Computed values

[r²SCAN] SrZn₅ intermetallic in P6/mmm, #191: percent change of axes for 1 percent of volume (a) = 0.38, percent change of axes for 1 percent of volume (c) = 0.24
[r2SCAN+rVV10] Bi3TeS2 in P-3m1: percent change of axes for 1 percent of volume (a) = 0.08, percent change of axes for 1 percent of volume (c) = 0.84
[r²SCAN] TiRu₃O₈ (titanium ruthenium oxide) in Immm, #71: percent change of axes for 1 percent of volume (a) = 0.30, percent change of axes for 1 percent of volume (b) = 0.37, percent change of axes for 1 percent of volume (c) = 0.33
[r²SCAN] SrCu₆P₂ (strontium copper phosphide) in P4/mmm, #123 (remark: In frozen waves, with the same functional and other k-points, the mode nearest to the one at 267 cm⁻¹ lies at 254, so that frequency is doubtful): percent change of axes for 1 percent of volume (a) = 0.31, percent change of axes for 1 percent of volume (c) = 0.38